1. KBe₂P₃O₁₀ (space group C2/c, monoclinic): r2SCAN E(VB) − E(VB−1) 0.00 eV
2. orthorhombic Bi₄Ti₃O₁₂ (space group Aea2, orthorhombic): r2SCAN E(VB) − E(VB−1) 0.00 eV
3. K4SiS4 (space group P42/nmc): r2SCAN+rVV10 E(VB) − E(VB−1) 0.00 eV
4. KNaSmTaO₅ (space group P4/nmm, tetragonal): r2SCAN E(VB) − E(VB−1) 0.39 eV
5. Ba₂IClF₂ (space group P4mm, tetragonal): r2SCAN+rVV10 E(VB) − E(VB−1) 0.00 eV
6. Na₂UN₃ (space group C2/m, monoclinic): r2SCAN E(VB) − E(VB−1) 0.17 eV
7. CaB₄S₇ (space group Pmn2₁, orthorhombic): r2SCAN E(VB) − E(VB−1) 0.00 eV
8. RbSe₂IO₈ (space group C2/m, monoclinic): r2SCAN E(VB) − E(VB−1) 0.48 eV
9. Sr₂CaF₆ (space group Immm, orthorhombic): r2SCAN E(VB) − E(VB−1) 0.00 eV
10. SrTaF7 (space group P21/m): r2SCAN E(VB) − E(VB−1) 0.02 eV
11. SrZnO2 (space group R-3m): r2SCAN E(VB) − E(VB−1) 0.00 eV
12. Ba₃SiAs₄ (space group Pnma, orthorhombic): r2SCAN+rVV10 E(VB) − E(VB−1) 0.00 eV
13. C₃H₉AlO₉ (space group R3̄, rhombohedral): r2SCAN+rVV10 E(VB) − E(VB−1) 0.00 eV
14. BiInO₃ (space group Pcca, orthorhombic): r2SCAN E(VB) − E(VB−1) 0.00 eV
15. Mg₃PtH₆ (space group Cmc2₁, orthorhombic): r2SCAN E(VB) − E(VB−1) 0.00 eV
16. Pt2In14Ga3O8F15 (space group R-3): r2SCAN E(VB) − E(VB−1) 0.00 eV
17. Ba₂Cd(BO₃)₂ (space group C2/m, monoclinic): r2SCAN E(VB) − E(VB−1) 0.09 eV
18. Cs₂HAsO₄·2H₂O (space group P2₁/c, monoclinic): r2SCAN E(VB) − E(VB−1) 0.00 eV
19. C₂₆H₁₈N₈O₆ (space group P1̄, triclinic): r2SCAN+rVV10 E(VB) − E(VB−1) 0.04 eV
20. Hg₂SiO₄ (space group Fddd, orthorhombic): r2SCAN+rVV10 E(VB) − E(VB−1) 0.30 eV
21. KPtPaSe₃ (space group Cmcm, orthorhombic): r2SCAN+rVV10 E(VB) − E(VB−1) 0.03 eV
22. Cs₂Be₃Se₄ (space group Ibam, orthorhombic): r2SCAN E(VB) − E(VB−1) 0.02 eV
23. C₈H₁₁N₃O₄ (space group P2₁, monoclinic): r2SCAN+rVV10 E(VB) − E(VB−1) 0.05 eV
24. C₈H₁₄ClGaN₆S₂ (space group P1̄, triclinic): r2SCAN+rVV10 E(VB) − E(VB−1) 0.00 eV
25. C16H12N2O2 (space group P-1): r2SCAN+rVV10 E(VB) − E(VB−1) 0.15 eV
26. C₁₀H₁₄BrN₃O₂ (space group Cc, monoclinic): r2SCAN+rVV10 E(VB) − E(VB−1) 0.00 eV
27. FrRb₄Br₅ (space group Immm, orthorhombic): r2SCAN+rVV10 E(VB) − E(VB−1) 0.02 eV
28. C₃₂H₃₂N₂ (space group P1̄, triclinic): r2SCAN+rVV10 E(VB) − E(VB−1) 0.89 eV
29. LaPtCl (space group R3̄m, rhombohedral): r2SCAN+rVV10 E(VB) − E(VB−1) 0.46 eV
30. Rb₃(CO₃)F (space group R3̄c, rhombohedral): r2SCAN E(VB) − E(VB−1) 0.00 eV
31. C₁₃H₁₄BrNO₄ (space group C2, monoclinic): r2SCAN+rVV10 E(VB) − E(VB−1) 0.00 eV
32. Ca₄GeSe₅ (space group I4, tetragonal): r2SCAN+rVV10 E(VB) − E(VB−1) 0.97 eV